Within HSE06 hybrid DFT, bcc Nb (biaxial ε∥ = +1.6%, (110) plane) is found to have a density of states within about 0.2 eV of the Fermi level of 1.238 states/eV per atom, a mean Fermi velocity of 6.590 10⁵ m/s, an energy relative to the unstrained cell of -0.174 meV/atom and a mean in-plane stress, positive in tension of -1.174 GPa.
trigonal Pb3SSeTe (P3m1) was studied in DFT (PBEsol), where its energy of formation equals -0.26 eV/atom.